| formula | symmetry | case | functional | result |
|---|---|---|---|---|
| YRh$_{2}$Ga$_{2}$ | I4/mmm | - | r²SCAN | cell volume per atom 17.6 Å^3/atom |
| ZnIn$_{2}$SeS$_{3}$ | P1 | positive charge carriers (holes) | r²SCAN with spin–orbit coupling | maximum S²σ/τ at 300 K for abs(S) ≥ 100 μV/K 8.5 ×10¹⁰ W/(m K² s) |
| Ca2AlRuO6 | C2/m | - | r²SCAN | single-crystal elastic constant C11 342 GPa; single-crystal elastic constant C12 99.7 GPa; single-crystal elastic constant C13 133 GPa; single-crystal elastic constant C22 332 GPa; single-crystal elastic constant C23 123 GPa; single-crystal elastic constant C33 350 GPa |
| C$_{7}$H$_{14}$BrNO | P$\bar{1}$ | - | r²SCAN+rVV10 | computed bandgap energy 4.23 eV |